Simulation summary

Compound; Symmetry; Theory; K0 [GPa]
BaHI; P4/nmm; PET-OMAD-S (machine-learned potential); 26